First-principles data

- trigonal SnTiS2Se2 in P3m1: rVV10 unit cell volume 281.8 Å³, number of atoms in the cell 12
- orthorhombic InGaB2N4 in Amm2: LDA unit cell volume (16 atoms) 145.1 Å³
- MgCuSTe in P4/mmm: SCAN unit cell volume (4 atoms) 78.68 Å³, volume per atom 19.67 Å³
- NaSrInBr4 in Imma: r2SCAN+rVV10 unit cell volume 967.1 Å³, number of atoms in the cell 28
- tetragonal K4CuO4 in I-4: r²SCAN unit cell volume (Z = 2) 354.1 Å³
- tetragonal Y2AgAl7 in P-4m2: PET-MAD-S 1.6 (machine-learned potential) unit cell volume 197.4 Å³, number of formula units Z 1, volume per atom 19.74 Å³
- rhombohedral SnSi4C5 in R3m: GFN1-xTB (tight binding) unit cell volume (hexagonal axes) 349.8 Å³, number of formula units Z 3, volume per atom 11.66 Å³
- hexagonal LaNiZn in P-62m: PBEsol unit cell volume (9 atoms) 170.5 Å³
- orthorhombic CaPdIn4 in Pmma: r²SCAN unit cell volume (12 atoms) 284.3 Å³
- CaRh3Ga2 in P6/mmm: PET-OMAD-S (machine-learned potential) unit cell volume 100.5 Å³, number of formula units Z 1, volume per atom 16.75 Å³
- monoclinic NbAs2 in C2/m: TM unit cell volume 212.8 Å³, number of atoms in the cell 12, volume per atom 17.74 Å³
- rhombohedral LaN in R3m: HSE06 unit cell volume (hexagonal axes) 111.4 Å³, number of formula units Z 3, volume per atom 18.57 Å³